Calculated properties

Compound & Functional & Remark & Result \\
\hline
PbTiO$_3$/CaSnO$_3$ interface (substrate: GdScO$_3$(001)) & a dielectric-dependent hybrid + SOC & - & valence band step from CaSnO$_3$ to PbTiO$_3$ 1.89 eV; calculated band gap of PbTiO$_3$ 2.42 eV; calculated band gap of CaSnO$_3$ 4.95 eV \\
ZnS$_{1-x}$Se$_x$ (x = 0.5625)/AlAs$_{0.4375}$P$_{0.3125}$Sb$_{0.25}$ interface (substrate: Ge(110)) & HSE06 + SOC & - & valence band step from AlAs$_{0.4375}$P$_{0.3125}$Sb$_{0.25}$ to ZnS$_{0.4375}$Se$_{0.5625}$ -1.125 eV; calculated band gap of ZnS$_{0.4375}$Se$_{0.5625}$ 2.430 eV; calculated band gap of AlAs$_{0.4375}$P$_{0.3125}$Sb$_{0.25}$ 1.378 eV \\
InAs/InAs$_{0.125}$P$_{0.5625}$Sb$_{0.3125}$ interface (substrate: GaSb(001)) & HSE06 + SOC & - & valence band step from InAs$_{0.125}$P$_{0.5625}$Sb$_{0.3125}$ to InAs -0.123 eV; calculated band gap of InAs 0.263 eV \\
interface of BiAl0.25Sc0.75O3 with AgNb0.25Sb0.75O3 on a (001) BiAl0.25Sc0.75O3 substrate & a dielectric-dependent hybrid + SOC & - & valence band step from AgNb$_{0.25}$Sb$_{0.75}$O$_3$ to BiAl$_{0.25}$Sc$_{0.75}$O$_3$ 0.297 eV; calculated band gap of BiAl$_{0.25}$Sc$_{0.75}$O$_3$ 3.30 eV; calculated band gap of AgNb$_{0.25}$Sb$_{0.75}$O$_3$ 2.02 eV \\
PbZrO$_3$/KTa$_x$Nb$_{1-x}$O$_3$ (x = 0.75) interface (substrate: BiScO$_3$(001)) & a dielectric-dependent hybrid + SOC & - & valence band step from KTa$_{0.75}$Nb$_{0.25}$O$_3$ to PbZrO$_3$ 0.847 eV; calculated band gap of PbZrO$_3$ 3.343 eV; calculated band gap of KTa$_{0.75}$Nb$_{0.25}$O$_3$ 3.378 eV \\
LaScO$_3$/SrTiO$_3$ interface (substrate: NdScO$_3$(001)) & a dielectric-dependent hybrid + SOC & - & valence band step from SrTiO$_3$ to LaScO$_3$ -0.336 eV; calculated band gap of LaScO$_3$ 6.18 eV; calculated band gap of SrTiO$_3$ 3.33 eV \\
Ge$_{1-x}$Sn$_x$ (x = 0.09375)/Hg$_x$Zn$_{1-x}$Se (x = 0.1875) interface (substrate: GaAs(110)) & HSE06 + SOC & - & valence band step from Hg$_{0.1875}$Zn$_{0.8125}$Se to Ge$_{0.90625}$Sn$_{0.09375}$ 1.34 eV; calculated band gap of Ge$_{0.90625}$Sn$_{0.09375}$ 0.366 eV; calculated band gap of Hg$_{0.1875}$Zn$_{0.8125}$Se 1.66 eV \\
BaZr$_x$Sn$_{1-x}$O$_3$ (x = 0.25)/SrZrO$_3$ interface (substrate: SrZrO$_3$(001)) & a dielectric-dependent hybrid + SOC & - & valence band step from SrZrO$_3$ to BaZr$_{0.25}$Sn$_{0.75}$O$_3$ -0.0303 eV; calculated band gap of BaZr$_{0.25}$Sn$_{0.75}$O$_3$ 4.80 eV; calculated band gap of SrZrO$_3$ 5.93 eV \\
β-(Al$_x$Ga$_{1-x}$)$_2$O$_3$ (x = 0.375)/β-(Al$_x$In$_{1-x}$)$_2$O$_3$ (x = 0.75) interface (substrate: β-AlIn$_{0.25}$Ga$_{0.75}$O$_3$(001)) & a dielectric-dependent hybrid + SOC & this method failed a lab check: barrier for holes & valence band step from β-Al$_{1.5}$In$_{0.5}$O$_3$ to β-Al$_{0.75}$Ga$_{1.25}$O$_3$ 0.155 eV \\
Zn$_{0.4375}$Cd$_{0.375}$Mg$_{0.1875}$Se/InP interface (substrate: InP(110)) & HSE06 + SOC & - & valence band step from InP to Zn$_{0.4375}$Cd$_{0.375}$Mg$_{0.1875}$Se -0.576 eV; calculated band gap of Zn$_{0.4375}$Cd$_{0.375}$Mg$_{0.1875}$Se 2.057 eV; calculated band gap of InP 1.384 eV \\
In$_x$Ga$_{1-x}$N (x = 0.25)/AlN interface (substrate: GaN(0001)) & HSE06 + SOC & this method failed a lab check: barrier for holes & valence band step from AlN to In$_{0.25}$Ga$_{0.75}$N 0.764 eV \\
LaGaO$_3$/La$_x$Bi$_{1-x}$GaO$_3$ (x = 0.5) interface (substrate: La$_{0.5}$Y$_{0.5}$ScO$_3$(001)) & a dielectric-dependent hybrid + SOC & - & valence band step from La$_{0.5}$Bi$_{0.5}$GaO$_3$ to LaGaO$_3$ -0.641 eV; calculated band gap of LaGaO$_3$ 5.439 eV; calculated band gap of La$_{0.5}$Bi$_{0.5}$GaO$_3$ 4.117 eV \\